Simulation summary

[r²SCAN] intermetallic ScNi5 (F-43m, #216): cell volume V (24 atoms) = 288.9 Å³
[MACE-MPA-0 (machine-learned potential)] Nb2Te3 (C2/m): cell volume V = 490.4 Å³, number of atoms in the cell = 20
[MACE-MPA-0 (machine-learned potential)] PdAuO2 (P2/m): cell volume V = 55.78 Å³, number of atoms in the cell = 4
[DFT-LDA] SnHgCuNaSSe3 (P1, #1): cell volume V (Z = 1) = 200.4 Å³, volume per atom = 25.05 Å³
[DFT-LDA] ScSbSe2Te (R3m, #160): cell volume V (hexagonal axes, 15 atoms) = 385.3 Å³
[r²SCAN] Eu2O2S (P-3m1): cell volume V (5 atoms) = 87.90 Å³, volume per atom = 17.58 Å³
[HSE] intermetallic LaZrBi (P4/nmm, #129): cell volume V (Z = 2) = 175.3 Å³
[r²SCAN] HgGa2Se3 (mercury gallium selenide) (Pmma, #51): cell volume V (Z = 2) = 324.0 Å³
[GGA-PBEsol] Sc2Ti3N4 (scandium titanium nitride) (P-3m1, #164): cell volume V (Z = 1) = 98.82 Å³
[r²SCAN+rVV10] NbAlC (niobium aluminum carbide) (P4/nmm, #129): cell volume V = 78.05 Å³, number of atoms in the cell = 6, volume per atom = 13.01 Å³
[PET-OMat-S (machine-learned potential)] chalcopyrite CdGeP2 (I-42d, #122): cell volume V = 369.8 Å³, number of atoms in the cell = 16
[BLYP] intermetallic NiCuAl (I4mm, #107): cell volume V = 76.39 Å³, number of atoms in the cell = 6
[r²SCAN] La2Hf2Ta2N5 (lanthanum hafnium tantalum nitride) (R-3m, #166): cell volume V (hexagonal axes, 33 atoms) = 460.3 Å³
[GGA-PBE] intermetallic PdBi2 (Pnnm, #58): cell volume V = 168.3 Å³, number of atoms in the cell = 6, volume per atom = 28.05 Å³
[rev-vdW-DF2] Ge2H6ICl (Cm): cell volume V = 364.0 Å³, number of formula units Z = 2, volume per atom = 18.20 Å³
[optB86b-vdW] Ag2HgSe2 (silver mercury selenide) (C2/m, #12): cell volume V = 248.8 Å³, number of formula units Z = 2
[HSE] TlPbGaH6 (thallium lead gallium hydride) (P3m1, #156): cell volume V = 132.0 Å³, number of formula units Z = 1
[r²SCAN] intermetallic Au2Sn (Fm-3m, #225): cell volume V = 266.8 Å³, number of formula units Z = 4
[GGA-PBEsol] rocksalt SiC: cell volume V = 66.04 Å³, number of formula units Z = 4
[r²SCAN] Gd4Ga2O (gadolinium gallium oxide) (I4/mmm, #139): cell volume V = 335.0 Å³, number of formula units Z = 2
[r²SCAN] intermetallic Ti3NiIr2Al3 (P-62m, #189): cell volume V (Z = 1) = 132.3 Å³
[GGA-PBEsol] Hf3ZrO8 (hafnium zirconium oxide) (I-42m, #121): cell volume V (24 atoms) = 260.8 Å³, volume per atom = 10.87 Å³
[r²SCAN] PdSn (P63/mmc): cell volume V (4 atoms) = 80.48 Å³
[GGA-PBEsol] NiTi2 (Fm-3m): cell volume V (Z = 4) = 191.6 Å³
[r²SCAN+D3] hexagonal Mn5Si3 (P63/mcm, #193): cell volume V (16 atoms) = 199.2 Å³, volume per atom = 12.45 Å³
[GGA-PBEsol] Ga2InAs2Sb (Imm2, #44): cell volume V (Z = 2) = 315.6 Å³
[r²SCAN] Sc2GeTe (P63/mmc): cell volume V (Z = 2) = 187.8 Å³, volume per atom = 23.48 Å³
[optB88-vdW] Cu3Ge (copper germanide) (Pm-3m, #221): cell volume V (4 atoms) = 51.90 Å³
[r²SCAN0] BaY2ZnO5 (barium yttrium zinc oxide) (Pnma, #62): cell volume V (36 atoms) = 491.4 Å³, volume per atom = 13.65 Å³
[PET-OMat-S (machine-learned potential)] SnBe2GePAs3 (P1, #1): cell volume V (8 atoms) = 166.9 Å³
[r²SCAN] Ba3HfZr2As6 (barium hafnium zirconium arsenide) (C2/m, #12): cell volume V (Z = 2) = 644.9 Å³
[PET-OMat-S+D3(BJ) (machine-learned potential)] YKSe2 (yttrium potassium selenide) (P-3m1, #164): cell volume V = 114.5 Å³, number of formula units Z = 1